formula, space group, functional, remark, result
C14 Laves phase Li2Ca, -, r2SCAN meta-GGA, -, cell volume V (12 atoms) 341.0 Å³
V2Fe5Pt, "C222, no. 21", MACE-MPA-0 (machine-learned potential), -, unit cell volume (16 atoms) 200.0 Å³
Cs2Ti2O5, "C2/m, no. 12", r2SCAN meta-GGA, -, cell volume V 323.3 Å³; number of formula units Z 2; volume per atom 17.96 Å³
Rb2HfF6, P-3m1, r2SCAN meta-GGA, -, unit cell volume 154.1 Å³; number of atoms in the cell 9; volume per atom 17.12 Å³
LuScSe2BrCl, Pmm2, rVV10, -, volume of the conventional unit cell (Z = 1) 165.1 Å³
MgVO3, "Cmcm, no. 63", r2SCAN meta-GGA, -, unit cell volume (Z = 4) 277.3 Å³
VN, Fm-3m, DFT (PBEsol), -, unit cell volume (8 atoms) 67.55 Å³
2H-WSSe, "P63mc, no. 186", PET-OMat-S+D3(BJ) (machine-learned potential), -, conventional cell volume (6 atoms) 112.3 Å³
Cr2AgCu, P4/mmm, HSE12, doubtful: it relaxed to a cell whose proportions differ from the given one's by over 8%, conventional cell volume 63.17 Å³; number of atoms in the cell 4
MgZn2O3, "P3m1, no. 156", PET-OMat-S (machine-learned potential), -, unit cell volume 74.04 Å³; number of formula units Z 1; volume per atom 12.34 Å³
Y2Cu4Ga3Ge, "P-4m2, no. 115", r2SCAN meta-GGA, -, cell volume V (10 atoms) 168.0 Å³
Ti4Ru, R-3m, rev-vdW-DF2, -, "volume of the conventional unit cell (hexagonal axes, 15 atoms) 236.9 Å³; volume per atom 15.79 Å³"